Q: What does DFT-PBEsol give for Na3TaSe2S2 [Fmm2, no. 42]?
A: The unit cell volume (32 atoms) is 951.2 Å³ and the volume per atom is 29.73 Å³.

Task: estimate the DFT-HSE06 result for BaPb6 [Cmcm].
Answer: cell volume V 1040 Å³, number of atoms in the cell 28 and volume per atom 37.14 Å³

Task: estimate the SevenNet-l3i5 (machine-learned potential) result for LaTiPt2Ge2 [P-3m1, no. 164].
Answer: cell volume V (Z = 1) 117.0 Å³ and volume per atom 19.50 Å³

Q: What does DFT-r2SCAN give for Cu3Au4 [I4/mmm, no. 139]?
A: The conventional cell volume (14 atoms) is 209.6 Å³.

Task: estimate the r2SCANh result for alpha-MgAgSb.
Answer: volume of the unit cell 1072 Å³ and number of atoms in the cell 48

Q: What does r2SCAN+U+rVV10 give for pyrochroite Mn(OH)2 [P-3m1]?
A: The volume of the conventional unit cell (5 atoms) is 43.70 Å³.

Q: What does SevenNet-0 (machine-learned potential) give for Sr2Sc2O5 [C2/m, no. 12]?
A: The unit cell volume (Z = 2) is 274.0 Å³.

Q: What does DFT-r2SCAN give for SrMg2Cu2 [I4/mmm, no. 139]?
A: The cell volume (Z = 2) is 220.5 Å³.

Task: estimate the MACE-MPA-0 (machine-learned potential) result for MnAl6Ga2 [P-62m].
Answer: cell volume V (9 atoms) 138.6 Å³ and volume per atom 15.40 Å³

Task: estimate the DFT-r2SCAN result for La3Pt7Ga4 [C2/m].
Answer: unit cell volume (28 atoms) 540.1 Å³

Task: estimate the r2SCAN+U result for CaCrO4 [I4_1/amd, no. 141].
Answer: unit-cell volume 326.9 Å³, number of formula units Z 4 and volume per atom 13.62 Å³

Task: estimate the r2SCAN+rVV10 result for alpha-PbO.
Answer: volume of the conventional unit cell (4 atoms) 79.68 Å³

Q: What does DFT-r2SCAN give for Zr3PdZn2 [P4mm, no. 99]?
A: The unit-cell volume (Z = 1) is 111.8 Å³.

Q: What does r2SCAN+rVV10 give for Y5IrTe4 [I4/mmm, no. 139]?
A: The unit cell volume (20 atoms) is 559.0 Å³ and the volume per atom is 27.95 Å³.

Q: What does optB86b-vdW give for NdTe2Se [Cmcm, no. 63]?
A: The volume of the conventional unit cell (16 atoms) is 464.0 Å³ and the volume per atom is 29.00 Å³.

Q: What does DFT-PBE give for zinc blende SiGe?
A: The unit cell volume is 176.9 Å³ and the number of formula units Z is 4.